First-principles data

HSE06 hybrid DFT predicts that Fe1 Nb1 Ru1 Sc1 (space group F-43m) has a lowest optical phonon frequency at Γ (imaginary shown as negative) of 201.9 cm-1.

PET-OMAD-S (machine-learned potential) predicts that Ru5 Ta2 (space group R-3m) has a lowest optical phonon frequency at Γ (imaginary shown as negative) of 29.05 cm-1.

r²SCAN+rVV10 predicts that MgGa2Te4 (space group I-42m) has an rms thermal displacement of Mg atoms parallel to c at 298 K of 0.126 angstrom, a root-mean-square displacement of magnesium perpendicular to the c axis at 298 K of 0.135 angstrom, an rms thermal displacement of Ga atoms parallel to c at 298 K of 0.128 angstrom, a root-mean-square displacement of gallium perpendicular to the c axis at 298 K of 0.117 angstrom, an rms thermal displacement of Te atoms parallel to c at 298 K of 0.119 angstrom and a root-mean-square displacement of tellurium perpendicular to the c axis at 298 K of 0.118 angstrom.

HISS gives Ge1 Si1 Ti2 Zr2 (space group P4mm) (+2% biaxial strain in the (001) plane, other dimensions held) a lowest optical phonon frequency at Γ (imaginary shown as negative) of 128.7 cm-1.

r2SCAN meta-GGA predicts that As1 Ga1 S1 Zn1 (space group R3m) (at 600 K) has a median mean free path (MFP) of heat-conducting phonons of 83 nm, a κ-weighted median phonon speed of 2.8 km/s and a median τ<sub>ph</sub> (heat carriers) of 29 ps.

r2SCAN meta-GGA gives Pt1 Ru1 (space group P4/nmm) a ρ of 17.09 g/cm^3, an energy above the convex hull of competing phases of -10 meV/atom, a cohesive energy of 6.03 eV per atom and a Fermi-level density of states of 0.84 per eV per atom.

PET-MAD-S 1.6 (machine-learned potential) predicts that As1 Ir1 La1 (space group I4<sub>1</sub>md) (+2% biaxial strain in the (100) plane) has a lowest optical phonon frequency at Γ (imaginary shown as negative) of 30.84 cm-1.

r2SCAN meta-GGA gives Mg4Co7P6 (space group Im-3m) a ρ of 5.64 g/cm^3, an energy above the convex hull of competing phases of 69 meV/atom, a cohesive energy of 4.09 eV per atom and a Fermi-level density of states of 0.32 per eV per atom.

HSE06 hybrid DFT predicts that O5 S1 W2 (space group P4mm) (+1% biaxial strain in the (110) plane) (remark: doubtful: two programs disagree under PBEsol) has a lowest optical phonon frequency at Γ (imaginary shown as negative) of -93.11 cm-1.

r2SCAN meta-GGA predicts that Co2 La5 Zn2 (space group Cmce) has a mean Bader basin volume V<sub>Bader</sub> of La of 25.9 Å^3, a mean Bader basin volume V<sub>Bader</sub> of Co of 21.7 Å^3 and a mean Bader basin volume V<sub>Bader</sub> of Zn of 30.7 Å^3.

r²SCAN+rVV10 with HSE06 band edges predicts that Nb<sub>3</sub>B<sub>4</sub>(001)/SnSe(010) [Cmcm], coincidence cell 2 (remark: this method failed a lab check: a barrier's change between two metals on one substrate) has a barrier height Φ<sub>Bn</sub> of -0.0672 eV and a barrier height Φ<sub>Bp</sub> of 0.557 eV.

r2SCAN meta-GGA gives Cu1 Rh2 Zr1 (space group Fm-3m) a reflectance trough wavelength of 620 nm and a dip reflectivity R<sub>dip</sub> of 47 %.